{"compound": "Nb4MoGaAl2", "space_group": "I4/mcm", "system": "temperature: 300", "method": "PET-OMAD, anharmonic (SCPH), static frequency at 300 K, on a structure that the potential relaxed and DFT didn't", "static frequency of the lowest optical mode at Γ at 300 K by SCPH in a learned potential [cm⁻¹]": 59}
{"compound": "Sr3AlO4F", "space_group": "I4/mcm", "system": "temperature: 300", "method": "PET-OMAD, anharmonic (SCPH), static frequency at 300 K, on a structure that the potential relaxed and DFT didn't", "static frequency of the lowest optical mode at Γ at 300 K by SCPH in a learned potential [cm⁻¹]": 71}